crystal & space group & theory & result \\
\hline
MgRuIrSn & F$\bar{4}$3m & DFT (PBEsol) & volume of the conventional unit cell (16 atoms) 246.3 Å³; volume per atom 15.39 Å³ \\
rock-salt YN & Fm-3m & PET-OMAD-S (machine-learned potential) & volume of the unit cell (Z = 4) 114.4 Å³; volume per atom 14.30 Å³ \\
Cu$_{2}$HgSiS$_{2}$Te$_{2}$ & Fmm2 & r2SCAN meta-GGA & volume of the unit cell 755.9 Å³; number of formula units Z 4 \\
MgMnF4 & Cmmm & r2SCAN+U & conventional cell volume (12 atoms) 144.4 Å³ \\
Nb$_{2}$NiS$_{6}$ & C2/m & r2SCAN+rVV10 & cell volume V (Z = 2) 341.6 Å³; volume per atom 18.98 Å³ \\
CsZn2SbBr8 & No. 148 & r2SCAN+rVV10 & unit cell volume (hexagonal axes, 36 atoms) 1141 Å³ \\
GaVO4 & P2/c & r2SCAN meta-GGA & unit cell volume 532.8 Å³; number of atoms in the cell 36 \\
MgTiVO$_{4}$ & P4$_{1}$22 & r2SCAN+U & unit cell volume (Z = 4) 304.6 Å³; volume per atom 10.88 Å³ \\